Computed values

According to r²SCAN, rhombohedral IrRh₂Y (space group #166) has a bare Drude plasma energy of 3.44 eV, a minimum unscreened plasma energy over polarizations of 3.30 eV, a lowest bulk plasmon energy of 9.92 eV, a plasmonic figure of merit −ε′/ε″ at 633 nm of 0.43, a fraction of incident sunlight absorbed by an opaque specimen of 33 % and a fraction of daylight transmitted by a 10-nm-thick film of 18 %.
According to r²SCAN, TiMoSi4 (space group C2/m) has a bare Drude plasma energy of 4.78 eV, a minimum unscreened plasma energy over polarizations of 3.78 eV, a lowest bulk plasmon energy of 20.54 eV, a fraction of incident sunlight absorbed by an opaque specimen of 49 %, a fraction of daylight transmitted by a 10-nm-thick film of 24 % and a width of the hyperbolic region of 0.00 eV.
At the r²SCAN level, tetragonal Cu₃FeNi₄ (space group #139) shows a bare Drude plasma energy of 5.62 eV, a minimum unscreened plasma energy over polarizations of 5.54 eV, a plasmonic figure of merit −ε′/ε″ at 633 nm of 0.52, a fraction of incident sunlight absorbed by an opaque specimen of 31 %, a fraction of daylight transmitted by a 10-nm-thick film of 22 % and a width of the hyperbolic region of 0.00 eV.
According to r²SCAN, tetragonal Ga₂MgTi₂ (space group #127) has a bare Drude plasma energy of 1.64 eV, a minimum unscreened plasma energy over polarizations of 1.56 eV, a lowest bulk plasmon energy of 14.90 eV, a plasmonic figure of merit −ε′/ε″ at 633 nm of 0.02, a fraction of incident sunlight absorbed by an opaque specimen of 45 % and a fraction of daylight transmitted by a 10-nm-thick film of 25 %.
According to r²SCAN, monoclinic Pt₂ScZn₂ (space group #11) has a bare Drude plasma energy of 4.68 eV, a minimum unscreened plasma energy over polarizations of 3.87 eV, a lowest bulk plasmon energy of 12.46 eV, a plasmonic figure of merit −ε′/ε″ at 633 nm of 0.05, a fraction of incident sunlight absorbed by an opaque specimen of 41 % and a fraction of daylight transmitted by a 10-nm-thick film of 27 %.
At the r²SCAN level, tetragonal AgAu₂SrZn (space group #119) shows a bare Drude plasma energy of 5.52 eV, a minimum unscreened plasma energy over polarizations of 5.41 eV, a lowest bulk plasmon energy of 7.40 eV, a plasmonic figure of merit −ε′/ε″ at 633 nm of 1.4, a fraction of incident sunlight absorbed by an opaque specimen of 29 % and a fraction of daylight transmitted by a 10-nm-thick film of 38 %.
At the r²SCAN level, Tb2Mo3Si4 (space group P21/c) shows a bare Drude plasma energy of 1.66 eV, a minimum unscreened plasma energy over polarizations of 1.55 eV, a lowest bulk plasmon energy of 18.75 eV, a fraction of incident sunlight absorbed by an opaque specimen of 48 %, a fraction of daylight transmitted by a 10-nm-thick film of 23 % and a width of the hyperbolic region of 0.00 eV.
At the r²SCAN level, tetragonal Al₂Au₂NiPdTi₂ (space group #115) shows a bare Drude plasma energy of 4.32 eV, a minimum unscreened plasma energy over polarizations of 4.19 eV, a lowest bulk plasmon energy of 14.06 eV, a fraction of incident sunlight absorbed by an opaque specimen of 48 %, a fraction of daylight transmitted by a 10-nm-thick film of 31 % and a width of the hyperbolic region of 0.00 eV.